| formula | space group | method | result |
|---|---|---|---|
| Y₃CuSi₃ | C2/m, #12 | r²SCAN | E_above_hull 31 meV per atom; cohesive energy of the solid 5.12 eV atom⁻¹; DOS at E_F 0.30 per eV per atom; bare linear specific-heat coefficient γ_b 4.90 mJ/(mol K²); ρ_calc 4.91 g/cm³ |
| Co₇Ni₅ | Pmm2, #25 | PBEsol+DMFT | electronic specific heat coefficient 201.7 mJ/(mol K²) |